Simulation summary

When orthorhombic Bi2 O6 Te1 (Cmce) is calculated with r2SCAN shifted to the HSE06 gap, the refractive index extrapolated to infinite wavelength is 2.25, the high-frequency relative permittivity is 5.08, the real part of the complex refractive index at 589 nm is 2.33, the birefringence in the long-wavelength limit is 0.063, the Δn(589 nm) is 0.076 and the Abbe number (νd) is 22.

We ran r2SCAN+U shifted to the HSE06 gap on rhombohedral Co1 Mn4 O8 (R-3m) and found that its refractive index extrapolated to infinite wavelength is 2.33, its high-frequency relative permittivity is 5.43, its real part of the complex refractive index at 589 nm is 2.54, its birefringence in the long-wavelength limit is 0.291, its Δn(589 nm) is 0.359 and its direct absorption onset at α = 1 μm⁻¹ is 2.43 eV.

When Li3Cu3Ta2S8 (I222) is calculated with r2SCAN shifted to the HSE06 gap, the refractive index extrapolated to infinite wavelength is 2.26, the high-frequency relative permittivity is 5.10, the real part of the complex refractive index at 589 nm is 2.39, the birefringence in the long-wavelength limit is 0.228, the Δn(589 nm) is 0.275 and the Abbe number (νd) is 12.

When rhombohedral La2 Mg1 O6 Sn1 (R-3) is calculated with r2SCAN shifted to the HSE06 gap, the refractive index extrapolated to infinite wavelength is 2.00, the high-frequency relative permittivity is 4.00, the real part of the complex refractive index at 589 nm is 2.04, the birefringence in the long-wavelength limit is 0.067, the Δn(589 nm) is 0.070 and the Abbe number (νd) is 42.